First-principles data

Cr3 O8 Sr2 [P1̄, no. 2], temperature: 300 K
functional: r2SCAN+U
lattice thermal conductivity: 7.7 W/(m K)
isotopically pure lattice thermal conductivity: 7.7 W/(m K)
lattice thermal conductivity in 100 nm grains: 4.7 W/(m K)
lattice thermal diffusivity: 3.1 mm²/s
isochoric heat capacity: 2.48 MJ/(m³ K)
heat capacity weighted anharmonic linewidth percent of frequency: 1.9

Cu2 Mg1 O4 [R3m, no. 160], temperature: 600 K
functional: DFT (r2SCAN)
lattice thermal conductivity: 5.8 W/(m K)
isotopically pure lattice thermal conductivity: 5.9 W/(m K)
lattice thermal conductivity in 100 nm grains: 4.3 W/(m K)
lattice thermal diffusivity: 1.5 mm²/s
isochoric heat capacity: 3.83 MJ/(m³ K)
heat capacity weighted anharmonic linewidth percent of frequency: 3.2

Cs3 La1 S6 Y2 [C2/m, no. 12], temperature: 600 K
functional: r2SCAN+rVV10
lattice thermal conductivity: 1.3 W/(m K)
isotopically pure lattice thermal conductivity: 1.3 W/(m K)
lattice thermal conductivity in 100 nm grains: 1.0 W/(m K)
lattice thermal diffusivity: 0.95 mm²/s
isochoric heat capacity: 1.37 MJ/(m³ K)
heat capacity weighted anharmonic linewidth percent of frequency: 3.8

C1 N1 [Pnnm, no. 58], temperature: 600 K
functional: DFT (r2SCAN)
lattice thermal conductivity: 160 W/(m K)
isotopically pure lattice thermal conductivity: 160 W/(m K)
lattice thermal conductivity in 100 nm grains: 95 W/(m K)
lattice thermal diffusivity: 35 mm²/s
isochoric heat capacity: 4.62 MJ/(m³ K)
heat capacity weighted anharmonic linewidth percent of frequency: 0.35

Li1 P1 Se4 Zn1 [I4̄, no. 82], temperature: 600 K
functional: r2SCAN+rVV10
lattice thermal conductivity (a): 1.1 W/(m K)
lattice thermal conductivity (b): 1.1 W/(m K)
lattice thermal conductivity (c): 1.4 W/(m K)

Ag1 K1 O1 [I4/mmm, no. 139], temperature: 300 K
functional: DFT (r2SCAN)
lattice thermal conductivity: 2.6 W/(m K)
isotopically pure lattice thermal conductivity: 2.7 W/(m K)
lattice thermal conductivity in 100 nm grains: 1.8 W/(m K)
lattice thermal diffusivity: 1.6 mm²/s
isochoric heat capacity: 1.69 MJ/(m³ K)
heat capacity weighted anharmonic linewidth percent of frequency: 2.3

CuCoAlO4 [P4122], at 600 K
functional: r2SCAN+U
lattice thermal conductivity: 12 W/(m K)
isotopically pure lattice thermal conductivity: 12 W/(m K)
lattice thermal conductivity in 100 nm grains: 7.2 W/(m K)
lattice thermal diffusivity: 3.1 mm²/s
isochoric heat capacity: 3.88 MJ/(m³ K)
heat capacity weighted anharmonic linewidth percent of frequency: 1.7

CoO [R-3m], at 300 K
functional: r2SCAN+U
lattice thermal conductivity (a): 18 W/(m K)
lattice thermal conductivity (b): 18 W/(m K)
lattice thermal conductivity (c): 26 W/(m K)

NaNd2IrO6 [P21/c], at 600 K
functional: DFT (r2SCAN)
lattice thermal conductivity: 1.8 W/(m K)
isotopically pure lattice thermal conductivity: 1.8 W/(m K)
lattice thermal conductivity in 100 nm grains: 1.5 W/(m K)
lattice thermal diffusivity: 0.58 mm²/s
isochoric heat capacity: 3.01 MJ/(m³ K)
heat capacity weighted anharmonic linewidth percent of frequency: 6.1

As1 Mg2 P3 Sn2 [C2, no. 5], temperature: 300 K
functional: r2SCAN+rVV10
lattice thermal conductivity: 14 W/(m K)
isotopically pure lattice thermal conductivity: 15 W/(m K)
lattice thermal conductivity in 100 nm grains: 5.4 W/(m K)
lattice thermal diffusivity: 9.8 mm²/s
isochoric heat capacity: 1.46 MJ/(m³ K)
heat capacity weighted anharmonic linewidth percent of frequency: 0.81

Ca2 O6 Pt1 Rh1 [C2/m, no. 12], temperature: 600 K
functional: DFT (r2SCAN)
lattice thermal conductivity (a): 5.2 W/(m K)
lattice thermal conductivity (b): 16 W/(m K)
lattice thermal conductivity (c): 7.1 W/(m K)

BeP2 [P21/c], at 300 K
functional: DFT (r2SCAN)
lattice thermal conductivity: 84 W/(m K)
isotopically pure lattice thermal conductivity: 84 W/(m K)
lattice thermal conductivity in 100 nm grains: 20 W/(m K)
lattice thermal diffusivity: 45 mm²/s
isochoric heat capacity: 1.87 MJ/(m³ K)
heat capacity weighted anharmonic linewidth percent of frequency: 0.25

Mn2 S6 Sn1 [C2/m, no. 12], temperature: 300 K
functional: r2SCAN+rVV10
lattice thermal conductivity: 14 W/(m K)
isotopically pure lattice thermal conductivity: 14 W/(m K)
lattice thermal conductivity in 100 nm grains: 7.8 W/(m K)
lattice thermal diffusivity: 7.6 mm²/s
isochoric heat capacity: 1.85 MJ/(m³ K)
heat capacity weighted anharmonic linewidth percent of frequency: 0.83

Cr1 F1 O3 Se1 [P1̄, no. 2], temperature: 300 K
functional: r2SCAN+U
lattice thermal conductivity (a): 8.6 W/(m K)
lattice thermal conductivity (b): 9.0 W/(m K)
lattice thermal conductivity (c): 9.3 W/(m K)

Ba1 Mo1 O6 Pd1 [P312, no. 149], temperature: 600 K
functional: DFT (r2SCAN)
lattice thermal conductivity (a): 2.2 W/(m K)
lattice thermal conductivity (b): 2.2 W/(m K)
lattice thermal conductivity (c): 1.2 W/(m K)

Ba3 Mn1 O9 Ti2 [P6₃mc, no. 186], temperature: 600 K
functional: r2SCAN+U
lattice thermal conductivity (a): 2.7 W/(m K)
lattice thermal conductivity (b): 2.7 W/(m K)
lattice thermal conductivity (c): 2.9 W/(m K)

F6 Mg1 Pd1 [P3̄1c, no. 163], temperature: 600 K
functional: DFT (r2SCAN)
lattice thermal conductivity (a): 3.3 W/(m K)
lattice thermal conductivity (b): 3.3 W/(m K)
lattice thermal conductivity (c): 4.7 W/(m K)

O5 P1 Sb1 [C2/c, no. 15], temperature: 600 K
functional: DFT (r2SCAN)
lattice thermal conductivity: 3.0 W/(m K)
isotopically pure lattice thermal conductivity: 3.0 W/(m K)
lattice thermal conductivity in 100 nm grains: 2.6 W/(m K)
lattice thermal diffusivity: 1.0 mm²/s
isochoric heat capacity: 2.87 MJ/(m³ K)
heat capacity weighted anharmonic linewidth percent of frequency: 4.0

Cu2BeSnTe4 [I-4], at 600 K
functional: r2SCAN+rVV10
lattice thermal conductivity (a): 4.3 W/(m K)
lattice thermal conductivity (b): 4.3 W/(m K)
lattice thermal conductivity (c): 3.6 W/(m K)

hafnium(IV) sulfide (HfS₂) [R3̄m, no. 166], temperature: 300 K
functional: r2SCAN+rVV10
lattice thermal conductivity: 10 W/(m K)
isotopically pure lattice thermal conductivity: 10 W/(m K)
lattice thermal conductivity in 100 nm grains: 5.9 W/(m K)
lattice thermal diffusivity: 6.3 mm²/s
isochoric heat capacity: 1.65 MJ/(m³ K)
heat capacity weighted anharmonic linewidth percent of frequency: 2.9

YbCuW2O8 [P2/c], at 300 K
functional: DFT (r2SCAN)
lattice thermal conductivity: 1.7 W/(m K)
isotopically pure lattice thermal conductivity: 1.7 W/(m K)
lattice thermal conductivity in 100 nm grains: 1.5 W/(m K)
lattice thermal diffusivity: 0.67 mm²/s
isochoric heat capacity: 2.60 MJ/(m³ K)
heat capacity weighted anharmonic linewidth percent of frequency: 3.6

Ag1 Er1 O8 W2 [C2/m, no. 12], temperature: 600 K
functional: DFT (r2SCAN)
lattice thermal conductivity (a): 1.1 W/(m K)
lattice thermal conductivity (b): 1.1 W/(m K)
lattice thermal conductivity (c): 1.1 W/(m K)

Ba4 O10 Zr3 [I4/mmm, no. 139], temperature: 300 K
functional: DFT (r2SCAN)
lattice thermal conductivity (a): 3.5 W/(m K)
lattice thermal conductivity (b): 3.5 W/(m K)
lattice thermal conductivity (c): 2.0 W/(m K)

rubidium vanadyl phosphate (RbVO(PO₄)) [P2₁2₁2₁, no. 19], temperature: 600 K
functional: r2SCAN+U
lattice thermal conductivity (b): 0.88 W/(m K)
lattice thermal conductivity (c): 0.86 W/(m K)

tetragonal spinel manganomanganic oxide, temperature: 300 K
functional: r2SCAN+U
lattice thermal conductivity: 13 W/(m K)
isotopically pure lattice thermal conductivity: 13 W/(m K)
lattice thermal conductivity in 100 nm grains: 8.3 W/(m K)
lattice thermal diffusivity: 4.7 mm²/s
isochoric heat capacity: 2.83 MJ/(m³ K)
heat capacity weighted anharmonic linewidth percent of frequency: 1.5
measured: thermal conductivity = 7.23 W/(m K) (ceramic, 310.9 K, bulk density 4.21 g/cm3)

Ba4 O10 Pd1 Ti2 [Cmce, no. 64], temperature: 600 K
functional: DFT (r2SCAN)
lattice thermal conductivity: 1.2 W/(m K)
isotopically pure lattice thermal conductivity: 1.2 W/(m K)
lattice thermal conductivity in 100 nm grains: 1.2 W/(m K)
lattice thermal diffusivity: 0.47 mm²/s
isochoric heat capacity: 2.62 MJ/(m³ K)
heat capacity weighted anharmonic linewidth percent of frequency: 6.8

molybdic anhydride (MoO₃) [Pna2₁, no. 33], temperature: 600 K
functional: DFT (r2SCAN)
lattice thermal conductivity: 3.0 W/(m K)
isotopically pure lattice thermal conductivity: 3.0 W/(m K)
lattice thermal conductivity in 100 nm grains: 2.8 W/(m K)
lattice thermal diffusivity: 1.1 mm²/s
isochoric heat capacity: 2.75 MJ/(m³ K)
heat capacity weighted anharmonic linewidth percent of frequency: 4.9

barium vanadium trisulfide (BaVS₃) [Cc, no. 9], temperature: 300 K
functional: DFT (r2SCAN)
lattice thermal conductivity (a): 0.86 W/(m K)
lattice thermal conductivity (b): 0.83 W/(m K)
lattice thermal conductivity (c): 1.8 W/(m K)

zinc-blende boron monophosphide, temperature: 300 K
functional: DFT (r2SCAN)
lattice thermal conductivity: 470 W/(m K)
isotopically pure lattice thermal conductivity: 520 W/(m K)
lattice thermal conductivity in 100 nm grains: 100 W/(m K)
lattice thermal diffusivity: 230 mm²/s
isochoric heat capacity: 2.07 MJ/(m³ K)
heat capacity weighted anharmonic linewidth percent of frequency: 0.15
measured: thermal conductivity = 4.6 W/(cm K) (zincblende)

Ba1 Eu2 O5 Zn1 [Pnma, no. 62], temperature: 300 K
functional: DFT (r2SCAN)
lattice thermal conductivity: 2.4 W/(m K)
isotopically pure lattice thermal conductivity: 2.4 W/(m K)
lattice thermal conductivity in 100 nm grains: 1.9 W/(m K)
lattice thermal diffusivity: 0.98 mm²/s
isochoric heat capacity: 2.48 MJ/(m³ K)
heat capacity weighted anharmonic linewidth percent of frequency: 3.8

Cu1 La1 Se2 [P2₁/c, no. 14], temperature: 300 K
functional: r2SCAN+rVV10
lattice thermal conductivity (a): 0.69 W/(m K)
lattice thermal conductivity (b): 0.53 W/(m K)
lattice thermal conductivity (c): 1.3 W/(m K)

SmF3 [Pnma], at 600 K
functional: DFT (r2SCAN)
lattice thermal conductivity (a): 2.6 W/(m K)
lattice thermal conductivity (b): 2.6 W/(m K)
lattice thermal conductivity (c): 2.0 W/(m K)